According to r2SCAN, the (20$\bar{1}$) facet of monoclinic In$_{3}$CuCa$_{2}$ (Cm, No. 8) has a r²SCAN adsorption energy of H of -0.21 eV, a *CO adsorption energy ΔE from r2SCAN of -0.85 eV and a r²SCAN adsorption energy difference ΔE_H − ΔE_CO of 0.64 eV.